formula, theory, active dopant at the surface [10¹⁹ cm⁻³]
30 nm of germanium doped to 3.1×10²⁰ cm⁻³ with gallium over a background arsenic concentration of 3×10¹⁷ cm⁻³ following a 0.3 s anneal at 750 °C, VASP (LDA), 29.4